B3 magnesium selenide, under biaxial strain of +2.4% in the (111) plane; DFT (r2SCAN); lowest optical phonon at the zone centre (negative if imaginary): 258.0 cm⁻¹; mean electronic relative permittivity: 4.247; long-wavelength refractive index (mean over directions): 2.061; birefringence (extraordinary less ordinary index): -0.011; vs observed: unstrained MgSe (phase not stated): refractive index 2.42 (at 589 nm); unstrained MgSe (rock-salt, Fm-3m): electronic permittivity 5.95
gamma-GeSe (P63mc); rVV10; lowest optical phonon at the zone centre (negative if imaginary): 21.46 cm⁻¹
Ga2MnPt3 (P-3m1); hybrid DFT (HSE06) (remark: not the ground state); lowest optical phonon at the zone centre (negative if imaginary): 73.15 cm⁻¹
ordered Cd0.5Zn0.5SnO3 (R3); HISS; lowest optical phonon at the zone centre (negative if imaginary): 115.1 cm⁻¹
1T-VSe2 (P-3m1), +1.5% shear strain between [1-100] and [11-20]; rVV10; lowest optical phonon at the zone centre (negative if imaginary): 134.7 cm⁻¹
LiCuSc2Se4 (I-42m); DFT (r2SCAN); lowest optical phonon at the zone centre (negative if imaginary): 60.28 cm⁻¹; mean electronic relative permittivity: 6.230; long-wavelength refractive index (mean over directions): 2.496
Al3BNP3 (Cm), at 4 GPa; hybrid DFT (HSE06); lowest optical phonon at the zone centre (negative if imaginary): 108.3 cm⁻¹
AgHf4Pd (Cmmm); MACE-MPA-0 (machine-learned potential); lowest optical phonon at the zone centre (negative if imaginary): 67.36 cm⁻¹
AgAuCuPd (P4mm); PET-MAD-S 1.6 (machine-learned potential); lowest optical phonon at the zone centre (negative if imaginary): 74.49 cm⁻¹
BiLu2O2PPd2 (P4mm), in the unit cell of La2Pd2PBiO2; DFT (PBEsol); lowest optical phonon at the zone centre (negative if imaginary): 26.08 cm⁻¹
BaCa2Zn (P4/mmm); hybrid DFT (HSE06); lowest optical phonon at the zone centre (negative if imaginary): 42.05 cm⁻¹
Mo5W2Zr (I4/mmm), in the unit cell of TaW2Mo5; DFT (PBEsol); lowest optical phonon at the zone centre (negative if imaginary): 129.2 cm⁻¹
CaFeO2 (P4/mmm); hybrid DFT (HSE06); lowest optical phonon at the zone centre (negative if imaginary): -179.3 cm⁻¹
chalcopyrite AgGaS2 (I-42d); DFT (LDA); lowest optical phonon at the zone centre (negative if imaginary): 36.08 cm⁻¹
NiTi (P21/m), uniaxially strained by +2% along [100]; PET-OMAD-S (machine-learned potential); lowest optical phonon at the zone centre (negative if imaginary): 146.8 cm⁻¹
Zr4Hf3TiGe4 (I-42m), on the lattice of Zr4TiNb3Ge4; DFT (r2SCAN); lowest optical phonon at the zone centre (negative if imaginary): 71.84 cm⁻¹